## PdZn in C2/m
r²SCAN results
magnitude of e²qQ/h at the Zn site: 8.13 MHz
highest ν<sub>NQR</sub>(Zn): 2.43 MHz

## HoAgTe<sub>2</sub> in P-42<sub>1</sub>m, tetragonal
r2SCAN+rVV10 shifted to the HSE06 gap results
static refractive index n(0): 3.08
high-frequency dielectric constant: 9.52
refractive index n (λ = 589 nm): 3.75
static electronic birefringence: 0.088
birefringence Δn at 589 nm: 0.068
photon energy hν at the 1 per micron onset of direct absorption: 1.93 eV

## potassium pentavanadate (K<sub>3</sub>V<sub>5</sub>O<sub>14</sub>) in P31m, trigonal, P-for-O substitution (site 1 of 4), 1 out of 28
DFT-LDA results
computed largest energy gap near the Fermi level: 0.485 eV
computed energy of the lowest unoccupied state relative to the highest occupied state: 0.000 eV

## Ti<sub>2</sub>VMo<sub>6</sub> in C2/m, monoclinic
r²SCAN results
avg. Bader vol. (Ti): 10.3 Å^3
avg. Bader vol. (V): 12.0 Å^3
avg. Bader vol. (Mo): 17.6 Å^3

## Ga2NP in Cm, Cd substituting for Ga (site 1 of 6), 1 in 12
r²SCAN results
length of lattice vector a: 18.61 Å
b-axis lattice constant: 3.467 Å
c: 5.850 Å
average of the 3 shortest interatomic distances from the doping site: 2.261 Å
relative change in volume per atom: 2.168 %

## TiV5 in P-1
GGA-PBEsol results
shear modulus: 53 GPa
modulus of elasticity: 145 GPa

## Ba<sub>2</sub>Pd<sub>6</sub>AuP in C2/m, monoclinic
r²SCAN results
real part ε<sub>1</sub> of the complex permittivity for 633 nm light: 2.5
imaginary part of the dielectric function at 633 nm: 19

## AlWO<sub>4</sub> in C2/m, monoclinic, positive charge carriers (holes)
HSE06 with spin–orbit coupling results
remark: The holes are so heavy that they may hop rather than move in bands, which the calculation assumes
300 K Seebeck coefficient when doped to 1e+18 carriers per cubic centimeter: 816 μV K⁻¹
300 K Seebeck coefficient when doped to 1e+19 carriers per cubic centimeter: 618 μV K⁻¹
300 K Seebeck coefficient when doped to 1e+20 carriers per cubic centimeter: 419 μV K⁻¹
300 K Seebeck coefficient when doped to 1e+21 carriers per cubic centimeter: 219 μV K⁻¹

## Ni2Pt6Sn in C2/m
r²SCAN results
avg. Bader vol. (Ni): 10.4 Å^3
avg. Bader vol. (Pt): 16.6 Å^3
avg. Bader vol. (Sn): 13.4 Å^3

## Hf<sub>3</sub>Al<sub>3</sub>N in Fd-3m, cubic
r²SCAN results
density of states at the Fermi energy including spin-orbit interaction: 0.38 per eV per atom
atomization energy per atom with SOC: 5.68 eV atom⁻¹

## MgHfPd<sub>2</sub>Bi<sub>2</sub> in I-42d, tetragonal
HSE06 with spin–orbit coupling results
thermopower S (undoped, T = 300 K): 37 μV K⁻¹
thermopower S (undoped, T = 600 K): 34 μV K⁻¹
thermopower S (undoped, T = 900 K): 23 μV K⁻¹

## SrSc<sub>2</sub>TiO<sub>6</sub> in P-3m1, trigonal
GGA-PBEsol results
G<sub>VRH</sub>: 40.54 GPa
Young's modulus E in the Hill approximation: 111.6 GPa
C<sub>11</sub>: 190.8 GPa
C<sub>12</sub>: 119.4 GPa
C<sub>13</sub>: 124.1 GPa

## Fe<sub>7</sub>Al<sub>12</sub> in P-1, triclinic
r2SCAN+DMFT at 600 K with a fixed double counting results
relative DMFT spectral weight of the magnetic ions at the poorer gap edge (taken as 0 for no gap or a gap set by a wide band): 0.00 %

## Sr2ScAlSe5 in Cmc21, #36
r2SCAN and r2SCAN+rVV10 results
low-frequency dielectric constant: 14

## Ca<sub>2</sub>NiPtZn in Imm2, orthorhombic
r²SCAN results
σ<sub>abs</sub>/V for a small spherical nanoparticle in water at λ = 400–700 nm: 22 μm²/μm³
σ<sub>abs</sub>/V for a small spherical nanoparticle in water at λ = 700–1350 nm: 7.7 μm²/μm³

## Sn<sub>2</sub>H<sub>3</sub>CPO<sub>3</sub>Cl<sub>2</sub> in P-1, triclinic
r2SCAN+rVV10 results
5s orbital population per Sn atom (occupied states): 1.8
occupied Sn 5s band center relative to the valence band maximum: -3.66 eV
5p orbital population per Sn atom (occupied states): 1.1
occupied Sn 5p band center relative to the valence band maximum: -2.84 eV
1s orbital population per H atom (occupied states): 0.6
occupied H 1s band center relative to the valence band maximum: -4.81 eV